Computed values

Pt2AgB [Cmmm] / r²SCAN / DOS within ~0.4 eV of EF 0.325 states/eV per atom
zinc blende magnesium selenide / r2SCAN + spin-orbit coupling / VB split-off energy 0.38 eV / hole-band spin splitting 0.00 meV / SOC-induced conduction-band spin splitting 0.00 meV
Hg2GeSiAs4 [I-4, no. 82], +1% uniaxial strain along [001] / SOGGA (remark: without LO-TO splitting) / top zone-centre optical mode 367 1/cm
Cu2InGaTe2Se2 [C2], Ga vacancy, in the growth that favours it most / r2SCAN+rVV10 with HSE06 band edges (remark: further charges may be stable) / defect formation energy at the valence band maximum (q = -2) 2.32 eV / defect formation energy at the valence band maximum (q = -3) 3.00 eV
GdErAg2S4 [Cmm2] / r²SCAN / formation energy per atom -1.55 eV per atom
Mg2MnWO6 [R3, no. 146] / r2SCAN+U / ab-plane effective electron mass 2.2 m0 / me* along c 14 m0
In3Ga2Sb5 [R3m] / PET-OMat-S (machine-learned potential) / lowest zone-centre optic mode frequency (negative when imaginary) 23.89 1/cm / mean κ_lat (T = 300 K) 7.556 W/m-K / lattice thermal conductivity perpendicular to the c axis at 300 K 7.952 W/m-K / mean phonon thermal conductivity κph at 300 K, excluding phonon-isotope scattering 7.602 W/m-K
CdHg5Te6 [P3m1, no. 156], +1.6% uniaxial strain along [0001] / HSE12 / theoretical band gap 0.28 eV
gallium nitride, substitutional In on the Ga site / HSE / total magnetic moment in charge state 0 0 μ_B
TiCuGa [Immm, no. 71] / r²SCAN / V/N 14.4 Å³ per atom
Ag3MoCl7 [Cm] / r2SCAN+U+rVV10 / mean Bader charge on silver atoms 0.64 e / mean Bader charge on molybdenum atoms 1.93 e / mean Bader charge on chlorine atoms -0.55 e
magnesium metavanadate [C2/c, no. 15] / r²SCAN / hull distance 0.0 meV per atom / cohesive energy Ec 5.80 eV per atom / density 3.04 g/cm3